Computed values

* BaZnOTe (space group P3m1, no. 156): r2SCAN+rVV10 conduction-band density-of-states effective mass 0.30 m0, 300 K effective density of conduction-band states NC 4.1e+18 per cm³, splitting between the lowest and second-lowest conduction bands 0.91 eV, effective hole mass 0.58 m0, hole DOS effective mass 1.2 m0, 300 K effective density of valence-band states NV 3.3e+19 per cm³
* NH4FeBr3 (space group P1, no. 1): r2SCAN+U+rVV10 conduction-band density-of-states effective mass 4.7 m0, 300 K effective density of conduction-band states NC 2.5e+20 per cm³, splitting between the lowest CB and the next like-spin CB 0.02 eV, hole DOS effective mass 24 m0, 300 K effective density of valence-band states NV 3e+21 per cm³, separation of the two highest valence bands in the VBM spin channel 0.00 eV
* δ-Mg(BH4)2: r2SCAN conduction-band density-of-states effective mass 0.61 m0, 300 K effective density of conduction-band states NC 1.2e+19 per cm³, splitting between the lowest and second-lowest conduction bands 0.77 eV, effective hole mass 3.1 m0, hole DOS effective mass 4.5 m0, 300 K effective density of valence-band states NV 2.4e+20 per cm³
* La3SbSe6 (space group Cmc21): r2SCAN+rVV10 conduction-band density-of-states effective mass 1.8 m0, 300 K effective density of conduction-band states NC 5.8e+19 per cm³, splitting between the lowest and second-lowest conduction bands 0.19 eV, effective hole mass 2.4 m0, hole DOS effective mass 4.2 m0, 300 K effective density of valence-band states NV 2.2e+20 per cm³
* SrAgBr6 (space group P-1): r2SCAN+rVV10 conduction-band density-of-states effective mass 12 m0, 300 K effective density of conduction-band states NC 1e+21 per cm³, splitting between the lowest CB and the next like-spin CB 1.47 eV, effective hole mass 3.1 m0, hole DOS effective mass 5.2 m0, 300 K effective density of valence-band states NV 2.9e+20 per cm³
* Ba2ScAlO5 (barium scandium aluminum oxide) (space group Cm, no. 8): r2SCAN conduction-band density-of-states effective mass 0.75 m0, 300 K effective density of conduction-band states NC 1.6e+19 per cm³, splitting between the lowest and second-lowest conduction bands 0.26 eV, effective hole mass 3.2 m0, hole DOS effective mass 6.5 m0, 300 K effective density of valence-band states NV 4.2e+20 per cm³
* RbPuCl5 (space group C2/c): r2SCAN+rVV10 conduction-band density-of-states effective mass 14 m0, 300 K effective density of conduction-band states NC 1.2e+21 per cm³, splitting between the lowest CB and the next like-spin CB 0.00 eV, separation between the spin-up and spin-down conduction band minima 1.02 eV, effective hole mass 4.4 m0, hole DOS effective mass 2.6 m0
* Ca2CrN3 (calcium chromium nitride) (space group P-1, no. 2): r2SCAN conduction-band density-of-states effective mass 3.1 m0, 300 K effective density of conduction-band states NC 1.4e+20 per cm³, splitting between the lowest and second-lowest conduction bands 0.49 eV, effective hole mass 3.0 m0, hole DOS effective mass 4.2 m0, 300 K effective density of valence-band states NV 2.2e+20 per cm³
* RbBa2USe5 (rubidium barium uranium selenide) (space group Immm, no. 71): r2SCAN+rVV10 conduction-band density-of-states effective mass 8.4 m0, 300 K effective density of conduction-band states NC 6.1e+20 per cm³, splitting between the lowest CB and the next like-spin CB 0.00 eV, effective hole mass 1.2 m0, hole DOS effective mass 2.8 m0, 300 K effective density of valence-band states NV 1.2e+20 per cm³